Task: estimate the r²SCAN result for WCrIr6 (space group P-6m2).
Answer: average Bader volume of W 11.8 Å³, average Bader volume of Cr 8.9 Å³ and average Bader volume of Ir 15.4 Å³

Task: estimate the r²SCAN result for Ni4P2Ta (space group P42/mnm).
Answer: average Bader volume of Ta 13.3 Å³, average Bader volume of Ni 10.1 Å³ and average Bader volume of P 13.4 Å³

Q: What does r²SCAN give for O6TlV2 (space group C2/m)?
A: The average Bader volume of Tl is 19.7 Å³, the average Bader volume of V is 7.3 Å³ and the average Bader volume of O is 15.9 Å³.

Task: estimate the r²SCAN result for Ag3MgZn8 (space group P3m1).
Answer: average Bader volume of Mg 6.2 Å³, average Bader volume of Ag 19.3 Å³ and average Bader volume of Zn 14.8 Å³

Q: What does r²SCAN give for Ba2Pd3Zn (space group Pmm2)?
A: The average Bader volume of Ba is 27.1 Å³, the average Bader volume of Pd is 27.3 Å³ and the average Bader volume of Zn is 21.3 Å³.

Task: estimate the r²SCAN result for CuDyPb (space group P63mc).
Answer: average Bader volume of Dy 17.9 Å³, average Bader volume of Cu 18.2 Å³ and average Bader volume of Pb 30.5 Å³

Q: What does r²SCAN give for B3Ca4KO9 (space group Ama2)?
A: The average Bader volume of K is 16.9 Å³, the average Bader volume of Ca is 11.3 Å³, the average Bader volume of B is 1.6 Å³ and the average Bader volume of O is 14.6 Å³.

Q: What does r²SCAN give for Sr5Zn2Ga5 (space group C2/m)?
A: The average Bader volume of Sr is 21.8 Å³, the average Bader volume of Zn is 24.8 Å³ and the average Bader volume of Ga is 36.0 Å³.

Task: estimate the r²SCAN result for Bi3TaO7 (space group C2221).
Answer: average Bader volume of Bi 18.2 Å³, average Bader volume of Ta 9.2 Å³ and average Bader volume of O 14.3 Å³

Task: estimate the r²SCAN result for AgGa2SiSr (space group Imm2).
Answer: average Bader volume of Sr 18.7 Å³, average Bader volume of Ag 21.8 Å³, average Bader volume of Ga 19.7 Å³ and average Bader volume of Si 22.5 Å³

Q: What does r²SCAN give for CeRh3 (space group Pm-3m)?
A: The average Bader volume of Ce is 15.9 Å³ and the average Bader volume of Rh is 16.6 Å³.

Task: estimate the r²SCAN result for C12Co8La21Sn7 (space group Fm-3m).
Answer: average Bader volume of La 24.5 Å³, average Bader volume of Co 13.9 Å³, average Bader volume of Sn 45.2 Å³ and average Bader volume of C 14.4 Å³